With r2SCAN+U, we obtain for Fe2PtO6 [Pnnm] a second-order elastic constant C11 of 116 GPa, a second-order elastic constant C12 of 77.6 GPa, a second-order elastic constant C13 of 82.3 GPa, a second-order elastic constant C22 of 307 GPa, a second-order elastic constant C23 of 112 GPa and a second-order elastic constant C33 of 231 GPa.
Calculations on Nb2Rh2InBi [No. 122] with r2SCAN yield a second-order elastic constant C11 of 238 GPa, a second-order elastic constant C12 of 118 GPa, a second-order elastic constant C13 of 117 GPa, a second-order elastic constant C33 of 233 GPa, a second-order elastic constant C44 of 58.1 GPa and a second-order elastic constant C66 of 59.1 GPa.